{"compound": "ScCu5", "space_group": "F-43m", "method": "DFT-r2SCAN", "average DOS within approximately ±0.2 eV of the Fermi level [states/eV per atom]": 0.592, "(ρλ)_avg over directions [10⁻¹⁶ Ω m²]": 12.31}
{"compound": "Cu3Ru5", "space_group": "#187", "system": "in the unit cell of Ru5Pt3", "method": "r2SCAN-L", "average DOS within approximately ±0.2 eV of the Fermi level [states/eV per atom]": 0.837}
{"compound": "Al3CuTi2W2", "space_group": "#99", "method": "LAK", "average DOS within approximately ±0.2 eV of the Fermi level [states/eV per atom]": 0.805}
{"compound": "MnAlSi", "space_group": "I4/mmm", "method": "HSE12s", "average DOS within approximately ±0.2 eV of the Fermi level [states/eV per atom]": 0.204}
{"compound": "Al5InPt", "space_group": "#123", "method": "r2SCAN-L", "average DOS within approximately ±0.2 eV of the Fermi level [states/eV per atom]": 0.400}
{"compound": "GeOs4P3Sr2", "space_group": "#38", "system": "P = 6 GPa", "method": "DFT-PBEsol", "average DOS within approximately ±0.2 eV of the Fermi level [states/eV per atom]": 0.377}
{"compound": "CuIrSc2", "space_group": "#225", "method": "HSEsol", "average DOS within approximately ±0.2 eV of the Fermi level [states/eV per atom]": 0.408, "Fermi velocity averaged over the Fermi surface [10⁵ m/s]": 6.360}
{"compound": "CuPt", "space_group": "#198", "method": "DFT-r2SCAN", "average DOS within approximately ±0.2 eV of the Fermi level [states/eV per atom]": 0.695, "VRH shear modulus G [GPa]": 7.98, "E_Hill [GPa]": 23.62, "elastic stiffness coefficient c11 [GPa]": 212.5, "elastic stiffness coefficient c12 [GPa]": 200.9, "elastic stiffness coefficient c44 [GPa]": 9.88}
{"compound": "B2NbW", "space_group": "#26", "method": "DFT-PBEsol", "average DOS within approximately ±0.2 eV of the Fermi level [states/eV per atom]": 0.374, "VRH shear modulus G [GPa]": 196.7, "E_Hill [GPa]": 489.1, "Hill-averaged Poisson ratio": 0.243, "longitudinal wave speed c_L in a polycrystal [km/s]": 7.079, "polycrystalline transverse sound velocity [km/s]": 4.123}
{"compound": "Cr4TaTi", "space_group": "#216", "system": "+1% isotropic strain within the (110) plane", "method": "HSE03+SOC", "average DOS within approximately ±0.2 eV of the Fermi level [states/eV per atom]": 0.448, "ΔE vs. the undeformed cell [meV atom⁻¹]": 2.804, "avg. in-plane stress (+ = tension) [GPa]": 3.417}
{"compound": "MoP3ReTa", "space_group": "#8", "method": "SCAN", "average DOS within approximately ±0.2 eV of the Fermi level [states/eV per atom]": 0.392}
{"compound": "Au2InSb2Sn", "space_group": "#160", "method": "OFR2", "remark": "doubtful: it relaxed to a cell whose proportions differ from the given one's by over 8%", "average DOS within approximately ±0.2 eV of the Fermi level [states/eV per atom]": 0.404}
{"compound": "AsLiMgPt", "space_group": "#216", "method": "DFT-HSE06", "average DOS within approximately ±0.2 eV of the Fermi level [states/eV per atom]": 0.101}
{"compound": "bcc Li", "system": "uniaxially strained by -2.4% along [001]", "method": "rev-vdW-DF2", "average DOS within approximately ±0.2 eV of the Fermi level [states/eV per atom]": 0.485, "Fermi velocity averaged over the Fermi surface [10⁵ m/s]": 8.281, "ΔE vs. the undeformed cell [meV atom⁻¹]": -0.196, "uniaxial stress (tension positive) [GPa]": 0.100}
{"compound": "B2Nb4SeSn", "space_group": "#187", "method": "LAK", "average DOS within approximately ±0.2 eV of the Fermi level [states/eV per atom]": 0.348}
{"compound": "ordered TaGe0.5Si1.5", "space_group": "#8", "method": "PBEsol+SOC", "average DOS within approximately ±0.2 eV of the Fermi level [states/eV per atom]": 0.276}
{"compound": "OTi6", "space_group": "#162", "system": "-1.2% isotropic strain within the (11-20) plane", "method": "DFT-r2SCAN", "average DOS within approximately ±0.2 eV of the Fermi level [states/eV per atom]": 0.675, "ΔE vs. the undeformed cell [meV atom⁻¹]": 3.393, "avg. in-plane stress (+ = tension) [GPa]": -3.093}
{"compound": "ordered Hf0.5Zr0.5B2", "space_group": "#191", "system": "in the unit cell of HfTaB4", "method": "DFT (LDA)", "average DOS within approximately ±0.2 eV of the Fermi level [states/eV per atom]": 0.092}
{"compound": "Ti3TaIn2", "space_group": "P-3m1", "system": "(10-10) surface, 12.1 Å film", "method": "DFT-HSE06", "average DOS within approximately ±0.2 eV of the Fermi level [states/eV per atom]": 0.649}
{"compound": "Pd2CuAuZn", "space_group": "Cmcm", "system": "on the lattice of Pd2AgAuZn", "method": "vdW-DF-C09", "average DOS within approximately ±0.2 eV of the Fermi level [states/eV per atom]": 0.300}
{"compound": "Br6Cs2Ta(110) surface", "space_group": "#225", "system": "slab thickness = 3.8 Å", "method": "r2SCAN+SOC", "average DOS within approximately ±0.2 eV of the Fermi level [states/eV per atom]": 1.164}
{"compound": "Co7Rh", "space_group": "#225", "method": "LDA (VWN)", "average DOS within approximately ±0.2 eV of the Fermi level [states/eV per atom]": 1.416, "electron spin polarization in an energy window around E_F [%]": -43.18, "largest local spin magnetic moment μ_spin [Bohr magnetons]": 1.787}
{"compound": "B2NbTi2", "space_group": "#127", "system": "in the unit cell of Ti2VB2", "method": "DFT-r2SCAN", "average DOS within approximately ±0.2 eV of the Fermi level [states/eV per atom]": 0.781}
{"compound": "Cu2Ni3Y", "space_group": "#191", "system": "(0001) plane strained biaxially by +1.5%, remaining dimensions unchanged", "method": "HSE12s+SOC", "average DOS within approximately ±0.2 eV of the Fermi level [states/eV per atom]": 0.419, "ΔE vs. the undeformed cell [meV atom⁻¹]": 5.564, "avg. in-plane stress (+ = tension) [GPa]": 4.104}